First-principles data

DFT (r2SCAN) run on SrLa2SnO6 (strontium lanthanum tin oxide) [R-3] finished: rms atomic displacement of strontium per Cartesian direction at 298 K = 0.080 Å, rms atomic displacement of lanthanum per Cartesian direction at 298 K = 0.084 Å, rms atomic displacement of tin per Cartesian direction at 298 K = 0.065 Å, rms atomic displacement of oxygen per Cartesian direction at 298 K = 0.101 Å
DFT (r2SCAN) run on CaTiN2 (calcium titanium nitride) [Pmmn] finished: rms atomic displacement of calcium per Cartesian direction at 298 K = 0.091 Å, rms atomic displacement of titanium per Cartesian direction at 298 K = 0.060 Å, rms atomic displacement of nitrogen per Cartesian direction at 298 K = 0.088 Å
r²SCAN+U run on Mn2Pt2O7 (manganese platinum oxide) [Fd-3m] finished: rms atomic displacement of manganese per Cartesian direction at 298 K = 0.074 Å, rms atomic displacement of platinum per Cartesian direction at 298 K = 0.049 Å, rms atomic displacement of oxygen per Cartesian direction at 298 K = 0.079 Å
DFT (r2SCAN) run on ordered Mg0.5Hg0.5S [P3m1] finished: rms atomic displacement of magnesium per Cartesian direction at 298 K = 0.123 Å, rms atomic displacement of mercury per Cartesian direction at 298 K = 0.171 Å, rms atomic displacement of sulfur per Cartesian direction at 298 K = 0.124 Å
r²SCAN+U run on Fr2LiCeBr6 (francium lithium cerium bromide) [Fm-3m] finished: rms atomic displacement of francium per Cartesian direction at 298 K = 0.191 Å, rms atomic displacement of lithium per Cartesian direction at 298 K = 0.206 Å, rms atomic displacement of cerium per Cartesian direction at 298 K = 0.125 Å, rms atomic displacement of bromine per Cartesian direction at 298 K = 0.185 Å
DFT (r2SCAN) run on lanthanum lutetium oxide (LaLuO3) [Pnma] finished: rms atomic displacement of lanthanum per Cartesian direction at 298 K = 0.078 Å, rms atomic displacement of lutetium per Cartesian direction at 298 K = 0.063 Å, rms atomic displacement of oxygen per Cartesian direction at 298 K = 0.094 Å
DFT (r2SCAN) run on InMo3Se3 (indium molybdenum selenide) [P63/m] finished: rms atomic displacement of indium per Cartesian direction at 298 K = 0.242 Å, rms atomic displacement of molybdenum per Cartesian direction at 298 K = 0.082 Å, rms atomic displacement of selenium per Cartesian direction at 298 K = 0.105 Å
DFT (r2SCAN) run on Sr2LaF8 (strontium lanthanum fluoride) [Immm] finished: rms atomic displacement of strontium per Cartesian direction at 298 K = 0.091 Å, rms atomic displacement of lanthanum per Cartesian direction at 298 K = 0.089 Å, rms atomic displacement of fluorine per Cartesian direction at 298 K = 0.117 Å
DFT (r2SCAN) run on NaNd2IrO6 (sodium neodymium iridium oxide) [P21/c] finished: rms atomic displacement of sodium per Cartesian direction at 298 K = 0.086 Å, rms atomic displacement of neodymium per Cartesian direction at 298 K = 0.077 Å, rms atomic displacement of iridium per Cartesian direction at 298 K = 0.059 Å, rms atomic displacement of oxygen per Cartesian direction at 298 K = 0.088 Å
r²SCAN+rVV10 run on BaErAgSe3 [Cmcm] finished: rms atomic displacement of silver per Cartesian direction at 298 K = 0.121 Å, rms atomic displacement of barium per Cartesian direction at 298 K = 0.111 Å, rms atomic displacement of erbium per Cartesian direction at 298 K = 0.092 Å, rms atomic displacement of selenium per Cartesian direction at 298 K = 0.097 Å
DFT (r2SCAN) run on jeremejevite Al6(BO3)5F3 finished: rms atomic displacement of aluminum per Cartesian direction at 298 K = 0.057 Å, rms atomic displacement of boron per Cartesian direction at 298 K = 0.061 Å, rms atomic displacement of oxygen per Cartesian direction at 298 K = 0.065 Å, rms atomic displacement of fluorine per Cartesian direction at 298 K = 0.071 Å
DFT (r2SCAN) run on Mg(HSeO3)2 [P21/c] finished: rms atomic displacement of magnesium per Cartesian direction at 298 K = 0.099 Å, rms atomic displacement of hydrogen per Cartesian direction at 298 K = 0.155 Å, rms atomic displacement of selenium per Cartesian direction at 298 K = 0.102 Å, rms atomic displacement of oxygen per Cartesian direction at 298 K = 0.124 Å
DFT (r2SCAN) run on Lu2Si2O7 [C2/m] finished: rms atomic displacement of lutetium per Cartesian direction at 298 K = 0.065 Å, rms atomic displacement of silicon per Cartesian direction at 298 K = 0.063 Å, rms atomic displacement of oxygen per Cartesian direction at 298 K = 0.087 Å
DFT (r2SCAN) run on Tb3WO6(BO3) [P63] finished: rms atomic displacement of terbium per Cartesian direction at 298 K = 0.066 Å, rms atomic displacement of tungsten per Cartesian direction at 298 K = 0.057 Å, rms atomic displacement of boron per Cartesian direction at 298 K = 0.071 Å, rms atomic displacement of oxygen per Cartesian direction at 298 K = 0.082 Å
DFT (r2SCAN) run on Sr2Cu2ZnO2Se2 [I4/mmm] finished: rms atomic displacement of strontium per Cartesian direction at 298 K = 0.089 Å, rms atomic displacement of copper per Cartesian direction at 298 K = 0.156 Å, rms atomic displacement of zinc per Cartesian direction at 298 K = 0.098 Å, rms atomic displacement of oxygen per Cartesian direction at 298 K = 0.097 Å, rms atomic displacement of selenium per Cartesian direction at 298 K = 0.100 Å
DFT (r2SCAN) run on NdZnPO [R-3m] finished: rms atomic displacement of neodymium per Cartesian direction at 298 K = 0.069 Å, rms atomic displacement of zinc per Cartesian direction at 298 K = 0.093 Å, rms atomic displacement of phosphorus per Cartesian direction at 298 K = 0.077 Å, rms atomic displacement of oxygen per Cartesian direction at 298 K = 0.079 Å